Compound & Space group & System & Method & Remark & Result \\
\hline
Li$_{4}$(O$_{2}$)F$_{3}$ & P$\bar{6}$m2 & - & DFT-r2SCAN & - & crystal density 2.60 g/cm^3; energy above the lowest-energy combination of other phases 37 meV atom⁻¹; cohesive energy 4.03 eV per atom; density of states at the Fermi energy 0.08 per eV per atom \\
tantalum niobium carbide (Ta$_{2}$NbC$_{3}$) & I4/mmm & - & DFT-PBEsol & without LO-TO splitting & highest-frequency Γ mode without LO–TO splitting 644 cm-1 \\
α-Sn & Fd$\bar{3}$m & -1.6% uniaxial strain parallel to [110] & WC & - & density of electronic states g(E) within roughly 0.2 eV on either side of the Fermi level 0.079 states/eV per atom \\
W2S3Se & Cm & sheet, 3 layers & PBE+D3(BJ) & - & cleavage energy 0.60 J m-2 \\